DFT results

Q: What does r2SCAN+rVV10 give for Cl6 K1 Li2 Y1 in R3?
A: The ab-plane hole mass is 5.0 m0 and the c-axis hole effective mass is 20 m0.